Calculated properties

With r²SCAN, we obtain for Ta2ON2 (Pnma, No. 62) a unit cell volume of 200.0 Å³ and a number of formula units Z of 4.
Calculations on rubidium (P1, No. 1) with PBE yield a cell volume of 728.5 Å³ and a number of atoms in the cell of 8.
With r²SCAN, we obtain for Ta2CrRu (P4/mmm, No. 123) a unit-cell volume (4 atoms) of 60.48 Å³.
Calculations on CoNi4Si10 (R-3m) with PBEsol yield a unit cell volume (hexagonal axes) of 579.3 Å³ and a number of formula units Z of 3.
With r²SCAN, we obtain for TiGa2Al (I-4m2, No. 119) a unit cell volume of 123.7 Å³ and a number of formula units Z of 2.
Calculations on petedunnite (CaZnSi2O6) with r²SCAN+rVV10 yield a unit cell volume (Z = 4) of 438.6 Å³.
With r²SCAN, we obtain for barium zincate (P3_121, No. 152) a volume of the conventional unit cell (Z = 3) of 201.8 Å³ and a volume per atom of 16.82 Å³.
With PBEsol, we obtain for WGe2SiO8 (Cmm2, No. 35) a volume of the conventional unit cell (24 atoms) of 232.3 Å³ and a volume per atom of 9.680 Å³.
With r²SCAN+rVV10, we obtain for ZnIn2SnSb4 (Pc) a unit cell volume of 526.6 Å³, a number of formula units Z of 2 and a volume per atom of 32.91 Å³.
With r²SCAN, we obtain for Se (C2/m) a volume of the unit cell of 137.5 Å³ and a number of atoms in the cell of 6.
With PET-OMat-S (machine-learned potential), we obtain for Pd7Se2 (P2_1/c, No. 14) a volume of the conventional unit cell (18 atoms) of 289.6 Å³.
With PBE, we obtain for germanium-II a volume of the unit cell of 77.04 Å³ and a number of atoms in the cell of 4.
Calculations on ZrNb3 (Cmmm, No. 65) with PBEsol yield a unit-cell volume (Z = 2) of 147.7 Å³.
With PBE+U, we obtain for Sr2Ni2O5 (Pbam, No. 55) a unit cell volume of 231.5 Å³, a number of formula units Z of 2 and a volume per atom of 12.86 Å³.
Calculations on chromium(III) sulfate (R-3, No. 148) with r²SCAN+U yield a cell volume V (hexagonal axes, Z = 6) of 1268 Å³ and a volume per atom of 12.43 Å³.
With r²SCAN+D3(BJ), we obtain for FrKBrCl (P2/m, No. 10) a conventional cell volume (Z = 2) of 318.0 Å³.
Calculations on ZrTi2Nb6 (Fmmm, No. 69) with HSE06 yield a unit-cell volume (36 atoms) of 658.0 Å³.
With r²SCAN+U, we obtain for Cs3Mo2Cl9 (R3m) a cell volume V (hexagonal axes) of 1301 Å³ and a number of atoms in the cell of 42.
With PBEsol, we obtain for arsenopyrite (iron arsenic sulfide) a volume of the conventional unit cell (12 atoms) of 166.6 Å³.
With r²SCAN, we obtain for cubic indium phosphide (F-43m, No. 216) a unit-cell volume of 206.1 Å³ and a number of formula units Z of 4.
With r²SCAN, we obtain for Hf2Bi (C2/m, No. 12) a unit cell volume of 281.8 Å³ and a number of formula units Z of 4.
Calculations on KLaTi2O6 (P4/mmm, No. 123) with r²SCAN+rVV10 yield a unit cell volume (Z = 1) of 118.3 Å³ and a volume per atom of 11.83 Å³.
With r²SCAN+D3(BJ), we obtain for C2As4O4Se3 (C2/c, No. 15) a unit-cell volume of 1076 Å³, a number of atoms in the cell of 52 and a volume per atom of 20.69 Å³.
Calculations on Na2MgZnAs2 (P-4m2, No. 115) with r²SCAN yield a unit cell volume of 128.3 Å³ and a number of atoms in the cell of 6.